When CuGeSi2Sr2 (Fmmm, No. 69) is calculated with r2SCAN, the plasma frequency is 1.76 eV, the Fermi-surface rms average of v_F is 4.74 ×10⁵ m/s, the ρλ is 76.4 ×10⁻¹⁶ Ω m², the smallest intraband plasma frequency is 1.31 eV, the highest plasma frequency ω_p in any direction is 2.09 eV and the ρλ product along the best axis is 56.0 ×10⁻¹⁶ Ω m².